RbLi6IrO6 (#166) by r2SCAN meta-GGA -> highest spin moment in any atom-centred sphere 0.89 Bohr magnetons
ZnBeSe2 (#122), Se-on-Zn antisite defect (Se_Zn) by r2SCAN with HSE06 band edges -> PL FWHM (300 K, hole capture, initial charge -1) 0.51 eV
ordered AuBSe1.5S0.5 (#5) by r2SCAN meta-GGA -> refractive index n for polarisation along θ = 53° from z, φ = 0° from x 3.074, refractive index n for polarisation along θ = 37° from z, φ = 180° from x 3.279, n_b 3.303
CaFe4O6 (#63) by r2SCAN+rVV10 -> ρ_calc 5.25 g/cc, energy above the lowest-energy combination of other phases 27 meV atom⁻¹, energy of cohesion 5.46 eV per atom